## Lu2O5Sr2 (P2_1/m)
r2SCAN results
mass density: 7.48 g/cm³
cohesive energy (E_coh): 6.38 eV/atom

## Cu2O4Zn (Fd-3m)
r²SCAN+U results
mass density: 6.02 g/cm³
decomposition energy ΔEd (compound minus competing phases): 38 meV per atom

## In2Mg5Sn4 (P2/m)
r2SCAN results
mass density: 4.98 g/cm³

## As8Ni8TaZr7 (Pm)
r2SCAN results
mass density: 8.64 g/cm³
cohesive energy (E_coh): 5.39 eV/atom
electronic DOS g(EF): 0.417 per eV per atom

## Co2Sc2Sn (Immm)
r2SCAN results
mass density: 6.28 g/cm³

## zincblende CdSe
r²SCAN+rVV10 results
mass density: 5.59 g/cm³
decomposition energy ΔEd (compound minus competing phases): -379 meV per atom
cohesive energy (E_coh): 2.73 eV/atom
experimental value: density 5.66 g/cm³ (zinc blende); CdSe (P63mc): cohesive energy 484 kJ/mol (heats of formation)

## N5Sc4Ta (P6_3/mmc)
r2SCAN results
mass density: 6.47 g/cm³
decomposition energy ΔEd (compound minus competing phases): 9 meV per atom
cohesive energy (E_coh): 6.86 eV/atom
electronic DOS g(EF): 0.06 per eV per atom

## B4NbSc (P6/mmm)
r2SCAN results
mass density: 5.26 g/cm³
decomposition energy ΔEd (compound minus competing phases): 28 meV per atom
cohesive energy (E_coh): 6.79 eV/atom
electronic DOS g(EF): 0.15 per eV per atom

## amorphous Al68Ti19Ba13 oxide
r²SCAN+rVV10 results
remark: a learned potential made the glass
ρ: 3.67 g/cm³

## AgAu2BaZn2 (P-3m1)
r2SCAN results
mass density: 9.648 g/cm³
average nearest-neighbor distance: 2.804 angstrom
lattice parameter a: 4.520 angstrom
cell length c: 7.491 angstrom
mean distance d_avg of the 14 nearest atoms from the Ba site: 3.575 angstrom

## As2Sb4Te3 (P-3m1)
r²SCAN+D4 results
mass density: 6.50 g/cm³
decomposition energy ΔEd (compound minus competing phases): 43 meV per atom
electronic DOS g(EF): 0.02 per eV per atom

## Ba5Mg2 (Ibam)
r2SCAN results
mass density: 3.38 g/cm³

## Zr3Ti2Ge3 (P63/mcm)
r²SCAN+rVV10 results
mass density: 6.78 g/cm³
decomposition energy ΔEd (compound minus competing phases): -12 meV per atom
cohesive energy (E_coh): 5.89 eV/atom
electronic DOS g(EF): 0.45 per eV per atom

## amorphous Si85Y15 oxide
r²SCAN+rVV10 results
remark: a learned potential made the glass
ρ: 2.72 g/cm³

## C4Mo3Ta (P6_3/mmc)
r2SCAN results
mass density: 10.18 g/cm³
cohesive energy (E_coh): 7.16 eV/atom
electronic DOS g(EF): 0.243 per eV per atom

## Hf2N5Nb2V (P3m1)
r2SCAN results
mass density: 10.20 g/cm³
average nearest-neighbor distance: 2.204 angstrom
lattice parameter a: 2.967 angstrom
cell length c: 14.17 angstrom
mean distance d_avg of the 6 nearest atoms from the Hf site: 2.269 angstrom